{"formula": "Ba₅Bi₂O₂", "sg": "P4/mmm", "xc": "r2SCAN+rVV10", "mean Bader basin volume (Ba) [Å³]": 29.0, "mean Bader basin volume (Bi) [Å³]": 60.4, "mean Bader basin volume (O) [Å³]": 19.5}
{"formula": "Rh₂Ir₃", "sg": "I4/mmm", "xc": "r2SCAN", "mean Bader basin volume (Rh) [Å³]": 13.1, "mean Bader basin volume (Ir) [Å³]": 14.6}